| Compound | Symmetry | Theory | Formation energy relative to the convex hull [meV atom⁻¹] | Cohesive energy per atom [eV atom⁻¹] | N(E_F) [per eV per atom] | Unenhanced Sommerfeld coefficient γ [mJ/(mol K²)] | Mass per unit volume [g/cm³] | Formation enthalpy with spin-orbit coupling [eV atom⁻¹] |
|---|---|---|---|---|---|---|---|---|
| tetragonal Au1 Cu3 Ga4 La2 | P-4m2, tetragonal | DFT (r2SCAN) | 35 | 3.98 | 0.60 | 14.1 | 8.29 | -0.554 |